Computed values

With r²SCAN+rVV10, we obtain for LiCr(CN2)2 (C2/c) a volume of 10.0 Å³/atom.